[r2SCAN+U] IrCuBa2O6 (space group I4/m, no. 87): cell volume = 266.2 Å³, number of formula units Z = 2
[DFT-r2SCAN] Bi2CdMgLi2 (space group P-4m2, no. 115): cell volume = 158.4 Å³, number of formula units Z = 1